| crystal | symmetry | functional | result |
|---|---|---|---|
| AlTi4Se8 | F-43m, No. 216 | DFT-r2SCAN | distance to the convex hull 0.0 meV/atom; atomization energy per atom 4.56 eV per atom; total DOS at the Fermi energy 0.18 per eV per atom; bare electronic specific heat coefficient γ 5.6 mJ/(mol K²); mass density 4.89 g/cm3 |
| Cr5Ir | Cmmm | DFT-r2SCAN | distance to the convex hull 60 meV/atom; atomization energy per atom 4.12 eV per atom; total DOS at the Fermi energy 0.62 per eV per atom; bare electronic specific heat coefficient γ 8.76 mJ/(mol K²); mass density 9.36 g/cm3; E_form (SOC) -0.022 eV per atom |
| Ba2Sr2In3 | R-3m, No. 166 | DFT-r2SCAN | distance to the convex hull 49 meV/atom; atomization energy per atom 2.59 eV per atom; total DOS at the Fermi energy 0.49 per eV per atom; bare electronic specific heat coefficient γ 8.12 mJ/(mol K²); mass density 4.62 g/cm3 |
| TiV6Mo3 | P21/m, No. 11 | DFT-r2SCAN | distance to the convex hull 29 meV/atom; atomization energy per atom 5.03 eV per atom; total DOS at the Fermi energy 1.03 per eV per atom; bare electronic specific heat coefficient γ 24.2 mJ/(mol K²); mass density 7.44 g/cm3 |